First-principles data

Crystal & Symmetry & Case & Functional & Remark & Result \\
\hline
CuFe$_2$InSe$_4$ & No. 121 & - & r2SCAN meta-GGA & - & one-dimensional r.m.s. amplitude of vibration of copper atoms at 0 K 0.054 Å; one-dimensional r.m.s. amplitude of vibration of iron atoms at 0 K 0.050 Å; one-dimensional r.m.s. amplitude of vibration of indium atoms at 0 K 0.043 Å; one-dimensional r.m.s. amplitude of vibration of selenium atoms at 0 K 0.044 Å \\
ordered SnS$_{1.75}$Se$_{0.25}$ & No. 160 & external pressure of 6 GPa & r2SCAN meta-GGA & - & lowest zone-center optical phonon frequency (negative if imaginary) 59.00 cm⁻¹; average lattice thermal conductivity at 300 K 8.413 W m⁻¹ K⁻¹; phonon thermal conductivity perpendicular to the c-axis at 300 K 8.128 W m⁻¹ K⁻¹; κ$_L$,c(300 K) 8.983 W m⁻¹ K⁻¹; mean phonon thermal conductivity κ$_{ph}$ at 300 K, excluding phonon-isotope scattering 8.606 W m⁻¹ K⁻¹ \\
Ga$_2$AlN$_3$ & No. 119 & - & r2SCAN meta-GGA & - & lowest zone-center optical phonon frequency (negative if imaginary) 181.9 cm⁻¹; average lattice thermal conductivity at 300 K 127.2 W m⁻¹ K⁻¹; phonon thermal conductivity perpendicular to the c-axis at 300 K 146.6 W m⁻¹ K⁻¹; mean phonon thermal conductivity κ$_{ph}$ at 300 K, excluding phonon-isotope scattering 139.7 W m⁻¹ K⁻¹ \\
CuInTeS & No. 9 & - & r2SCAN+rVV10 and r2SCAN & - & electron–LO-phonon coupling constant α$_e$ 0.134; electron-polaron binding energy E$_b$ 3.6 meV; effective mass of the electron polaron 0.080 m0; hole–LO-phonon Fröhlich coupling α$_h$ 0.459; h⁺ polaron binding energy 13 meV; average energy of the polar longitudinal-optic modes 27 meV \\
Ta7Fe6 & R-3m & - & r2SCAN+DMFT at 600 K with a fixed double counting, paramagnetic & - & calculated paramagnetic-phase band gap from dynamical mean-field theory 0.0 eV; maximum DMFT instantaneous local moment √⟨m_z²⟩ 1.90 μ_B; local magnetic moment at long times in dynamical mean-field theory 0.71 μ_B \\
ScHfN$_2$ & No. 166 & (10$\bar{1}$1) face, outermost layer N, subsurface Hf & r2SCAN meta-GGA & - & electron work function 3.90 eV \\
ordered Ga$_{0.2}$Al$_{0.8}$P & No. 44 & P on the Ga site & HSE06 hybrid DFT & - & charge-state transition level (2+/+) referenced to the VBM 1.31 eV; charge-state transition level (2+/+) under the CBM 0.96 eV; charge-state transition level (+/0) referenced to the VBM 1.40 eV; charge-state transition level (+/0) under the CBM 0.87 eV \\
LaYSnSe & No. 160 & - & r2SCAN meta-GGA & - & resistivity–mean free path product in the basal plane 46.11 10⁻¹⁶ Ω m²; product of resistivity and electron mean free path along the c direction 70.18 10⁻¹⁶ Ω m² \\
Mg$_2$Ga & No. 190 & (0001) face, outermost layer half a layer of Ga, subsurface 3 Mg & r2SCAN meta-GGA & - & electron work function 3.34 eV \\
sulfur replacing germanium at the interface between NiGe(010) and Ge(001) & - & sheet concentration of 1.55×10¹⁴ atoms/cm² & HSE06 hybrid DFT & the reference site may not be converged; an idealized interface; the same calculation in r2SCAN failed its lab check & dopant segregation energy (interface minus Ge bulk) -1.97 eV; segregation energy from bulk NiGe -0.88 eV; partition energy ΔE$_{part}$ (NiGe − Ge) -1.08 eV \\
ordered Zr$_{0.5}$Ti$_{0.5}$As & No. 186 & - & r2SCAN meta-GGA & - & volume-normalized absorption cross section of a small nanosphere in water (400–700 nm) 16 μm²/μm³; volume-normalized absorption cross section of a small nanosphere in water (700–1350 nm) 5.6 μm²/μm³ \\
K$_5$GaO$_4$ & No. 59 & - & r2SCAN meta-GGA & - & formation energy per atom -1.57 eV per atom \\
Ta$_3$Rh$_4$Pd & No. 51 & - & r2SCAN meta-GGA & - & Ta 5d PDOS per atom integrated over occupied states 3.8; band center ε_5d − E$_F$ of occupied Ta states -2.84 eV; Rh 4d PDOS per atom integrated over occupied states 8.2; band center ε_4d − E$_F$ of occupied Rh states -3.03 eV; Pd 4d PDOS per atom integrated over occupied states 9.1; band center ε_4d − E$_F$ of occupied Pd states -3.69 eV \\
Li$_2$PbGeSe$_2$S$_2$ & No. 5 & - & r2SCAN shifted to the HSE06 gap+SOC & - & calculated absorption onset energy minus bandgap 0.20 eV; threshold energy for direct absorption of 10 per micrometer 2.59 eV; absorption coefficient at 589 nm from direct transitions 1.2 per μm; ideal solar cell efficiency η (thickness L = 0.5 μm, direct absorption) 18.5 % \\
PrPdIn & No. 189 & - & r2SCAN meta-GGA & - & intensity reflection coefficient at 450 nm 45 %; intensity reflection coefficient at 550 nm 53 %; intensity reflection coefficient at 633 nm 50 %; intensity reflection coefficient at 650 nm 51 % \\
Ba$_2$CaSb$_2$ & No. 14 & - & r2SCAN+rVV10 & - & bulk modulus 29 GPa \\